{"formula": "ferroelectric LiTaO3", "sg": "R3c", "xc": "RPBE", "unit cell volume (hexagonal axes) [Å³]": 333.4, "number of formula units Z": 6}
{"formula": "Ba2InBi5", "sg": "I4mm", "xc": "HSE06", "unit cell volume (Z = 2) [Å³]": 546.0}
{"formula": "Bi3PdTa12O36", "sg": "P1", "xc": "r2SCAN", "unit cell volume (52 atoms) [Å³]": 669.8}
{"formula": "Li2NiAlO4", "sg": "P2/c", "xc": "r²SCAN+U", "unit-cell volume [Å³]": 130.9, "number of formula units Z": 2}
{"formula": "wolframite-type MgWO4", "xc": "PBEsol", "volume of the conventional unit cell (Z = 2) [Å³]": 131.4}
{"formula": "HfSe2", "sg": "R-3m", "xc": "r²SCAN+D3(BJ)", "cell volume (hexagonal axes) [Å³]": 683.8, "number of formula units Z": 9, "volume per atom [Å³]": 25.33}
{"formula": "FeSiO3", "sg": "Pbca", "xc": "BLYP", "unit-cell volume (80 atoms) [Å³]": 1013}
{"formula": "SnMoS4", "sg": "P-6m2", "xc": "LDA", "unit-cell volume [Å³]": 113.3, "number of atoms in the cell": 6}
{"formula": "Mg2Zr", "sg": "I4/mmm", "xc": "r2SCAN", "conventional cell volume [Å³]": 133.2, "number of formula units Z": 2}
{"formula": "Ba3Lu4O9", "sg": "R32", "xc": "r2SCAN", "unit-cell volume (hexagonal axes, Z = 3) [Å³]": 775.9, "volume per atom [Å³]": 16.16}
{"formula": "Pr2O2Te", "sg": "P-3m1", "xc": "MACE-MPA-0 (machine-learned potential)", "conventional cell volume (5 atoms) [Å³]": 110.8}
{"formula": "HfTiO4", "sg": "P2_1/m", "xc": "LDA+U", "volume of the unit cell (12 atoms) [Å³]": 219.2}
{"formula": "hexagonal FeTe", "sg": "P63/mmc", "xc": "PBE", "volume of the unit cell (Z = 2) [Å³]": 74.77}
{"formula": "Cu2HgGeS3Se", "sg": "Cm", "xc": "OFR2", "cell volume (16 atoms) [Å³]": 326.3}
{"formula": "Y2Au2In", "sg": "P4/mbm", "xc": "r2SCAN", "unit cell volume (10 atoms) [Å³]": 234.0}
{"formula": "Zr3N2O3", "sg": "Cmc2_1", "xc": "PBE", "cell volume [Å³]": 466.2, "number of formula units Z": 4}
{"formula": "Na5InF8", "sg": "I-4", "xc": "r2SCAN", "unit-cell volume (Z = 2) [Å³]": 318.9}
{"formula": "CaAgAs", "sg": "Pnma", "xc": "r2SCAN", "unit cell volume [Å³]": 518.6, "number of atoms in the cell": 24}
{"formula": "TlBeF3", "sg": "Pnma", "xc": "PBE", "cell volume V [Å³]": 346.2, "number of formula units Z": 4}
{"formula": "D019 WCo3", "sg": "P6_3/mmc", "xc": "PET-OMat-S (machine-learned potential)", "cell volume (8 atoms) [Å³]": 92.18}
{"formula": "BaAg5In7", "sg": "Imm2", "xc": "r2SCAN", "cell volume V [Å³]": 591.2, "number of formula units Z": 2}
{"formula": "Ti2Si", "sg": "I4/mcm", "xc": "vdW-DF3-opt1", "conventional cell volume [Å³]": 182.7, "number of atoms in the cell": 12, "volume per atom [Å³]": 15.22}
{"formula": "MgAl2GeO6", "sg": "R3", "xc": "SevenNet-0+D3(BJ) (machine-learned potential)", "volume of the unit cell (hexagonal axes, 30 atoms) [Å³]": 274.4}
{"formula": "WCo2", "sg": "Fd-3m", "xc": "PBEsol", "volume of the unit cell [Å³]": 279.0, "number of atoms in the cell": 24, "volume per atom [Å³]": 11.62}
{"formula": "IrRuRh3Pt2", "sg": "Cm", "xc": "LDA", "unit cell volume [Å³]": 192.3, "number of formula units Z": 2, "volume per atom [Å³]": 13.73}
{"formula": "Al3PAsSb", "sg": "Imm2", "xc": "PBE", "unit cell volume [Å³]": 295.5, "number of atoms in the cell": 12}
{"formula": "Bi9Sc6Ga8IrO36", "sg": "P2", "xc": "r2SCAN", "volume of the conventional unit cell (60 atoms) [Å³]": 874.2}
{"formula": "Fe3Ni3Sb4", "sg": "C2/m", "xc": "r²SCAN+rVV10", "conventional cell volume (80 atoms) [Å³]": 1277}
{"formula": "Sr2Pd3In", "sg": "R-3m", "xc": "r2SCAN", "volume of the unit cell (hexagonal axes, Z = 3) [Å³]": 394.8}
{"formula": "SmCu3Al4O12", "sg": "Im-3", "xc": "r²SCAN+U", "unit cell volume (Z = 2) [Å³]": 363.6, "volume per atom [Å³]": 9.090}
{"formula": "ZrNi4Ga", "sg": "F-43m", "xc": "PET-OMat-S (machine-learned potential)", "cell volume V [Å³]": 312.7, "number of atoms in the cell": 24}
{"formula": "TaNbCr4", "sg": "F-43m", "xc": "MS-B86bl", "unit cell volume [Å³]": 325.1, "number of atoms in the cell": 24, "volume per atom [Å³]": 13.55}